Formula, Space group, Theory, Result
lacunar spinel GaNb₄Se₈, -, r²SCAN, cell volume V 1155 Å³; number of atoms in the cell 52
Cd₃Mg₃S₅Te, #156, PET-OMat-S (machine-learned potential), cell volume V (Z = 1) 313.0 Å³
Cs2Cr6O13, C2/m, PBE+U, cell volume V (42 atoms) 558.6 Å³
LaBiO₂Se, #11, SevenNet-l3i5 (machine-learned potential), cell volume V 214.6 Å³; number of atoms in the cell 10; volume per atom 21.46 Å³
Ti₆NbAl₅, #65, HSE06, cell volume V 387.9 Å³; number of formula units Z 2
RbCuS, #194, HSE06, cell volume V (Z = 2) 142.7 Å³; volume per atom 23.78 Å³
gray arsenic, #166, r²SCAN+rVV10, "cell volume V (hexagonal axes, 6 atoms) 131.1 Å³"
TaBO4, I41/a, r²SCANh, cell volume V 193.4 Å³; number of atoms in the cell 24; volume per atom 8.060 Å³
Sc₄SiTe₃, #139, r²SCAN, cell volume V 390.6 Å³; number of atoms in the cell 16
Sr₂CaP₄, #43, PBEsol, cell volume V (56 atoms) 1348 Å³
In₄GeBi₂S, #121, LDA, cell volume V 503.6 Å³; number of formula units Z 2
Ta₆C₅, #12, PET-MAD-S 1.6 (machine-learned potential), cell volume V (Z = 2) 264.1 Å³